First-principles data

Crystal, Space group, Method, Remark, Result
NiCa16Si7O32, P1, r²SCAN, -, maximum magnetic moment on an individual atom 1.13 μB; magnetization 0.03 T
V3GdO6, P212121, r²SCAN, -, "maximum magnetic moment on an individual atom 6.84 μB; magnetization 0.27 T; lowest energy among non-FM spin configurations, referenced to FM -17 meV per magnetic atom"
Cu2AgAsO4, P1, r2SCAN+rVV10, -, "maximum magnetic moment on an individual atom 0.68 μB; magnetization 0.01 T; absolute spin polarisation at the Fermi level 7 %; lowest energy among non-FM spin configurations, referenced to FM -15 meV per magnetic atom"
Ni9TaSb2, P4/mmm, r²SCAN, the magnetic order is undecided, "maximum magnetic moment on an individual atom 0.38 μB; magnetization 0.00 T; absolute spin polarisation at the Fermi level 0.00 %; lowest energy among non-FM spin configurations, referenced to FM 0.0 meV per magnetic atom"
NiY3O6, P-1, r2SCAN+U, -, "maximum magnetic moment on an individual atom 0.94 μB; magnetization 0.00 T; lowest energy among non-FM spin configurations, referenced to FM -1 meV per magnetic atom"
Cr6Si5, Ibam, r²SCAN, the magnetic order is undecided, "maximum magnetic moment on an individual atom 2.79 μB; magnetization 0.24 T; absolute spin polarisation at the Fermi level 28 %; lowest energy among non-FM spin configurations, referenced to FM -36.2 meV per magnetic atom"
Nb12CrO8, P4/mmm, r²SCAN, the magnetic order is undecided, "maximum magnetic moment on an individual atom 0.55 μB; magnetization 0.02 T; absolute spin polarisation at the Fermi level 2 %; lowest energy among non-FM spin configurations, referenced to FM -0.7 meV per magnetic atom"
V7LiO16, Pm, r²SCAN, the magnetic order is undecided, "maximum magnetic moment on an individual atom 1.07 μB; magnetization 0.17 T; absolute spin polarisation at the Fermi level 100 %; lowest energy among non-FM spin configurations, referenced to FM 2 meV per magnetic atom"